Simulation summary

rhombohedral ZnSnF6(01-12)/rhombohedral Ba3As2O8(0001) heterointerface / r2SCAN+rVV10 with HSE06 band edges / valence band offset Ev(ZnSnF6) − Ev(Ba3As2O8) -5.28 eV / conduction band offset Ec(ZnSnF6) − Ec(Ba3As2O8) -5.22 eV
cubic KF(100)/tetragonal RbAlF4(001) heterointerface / r2SCAN+rVV10 with HSE06 band edges / valence band offset Ev(KF) − Ev(RbAlF4) 0.335 eV / conduction band offset Ec(KF) − Ec(RbAlF4) -0.924 eV